yttrium copper antimonide Y3Cu3Sb4 [I-43d], substitutional magnesium on the yttrium site, in the growth environment that most promotes this defect | r2SCAN with HSE06 band edges | formation energy with the Fermi level at midgap: 0.64 eV
wurtzite ZnSe [P6_3mc], substitutional fluorine on the selenium site, in the growth environment that most promotes this defect | r2SCAN with HSE06 band edges | formation energy with the Fermi level at midgap: 1.21 eV
lanthanum zinc gallium selenide La3ZnGaSe7 [P6_3], antisite zinc on the gallium sublattice, in the growth environment that most promotes this defect | r2SCAN+rVV10 with HSE06 band edges | formation energy with the Fermi level at midgap: 0.27 eV
Cd4SeS3 [Pmn21], interstitial S, in the growth that favours it most | r2SCAN+rVV10 with HSE06 band edges | formation energy with the Fermi level at midgap: 1.45 eV